Calculated properties

When the potassium yttrium lutetium fluoride KYLuF₇ [#38] is calculated with PET-MAD-S 1.6+D3(BJ) (machine-learned potential), the lowest q = 0 optical phonon frequency ν_opt (minus sign if imaginary) is -41.70 1/cm.
When Li5ReN4 [Pmmn] is calculated with DFT-r2SCAN, the energy separation between the two highest valence bands is 0.00 eV.
When MgWO₄(010) covered by LaBi(100) is calculated with r²SCAN+rVV10 (remark: this method failed a lab check: work of separation), the work of separation is 0.98 J/m^2.
We ran DFT-r2SCAN on the V 2p core level of V5S8 [C2/m] (reference: vanadium, in space group 229) and found that its initial-state shift is 0.66 eV.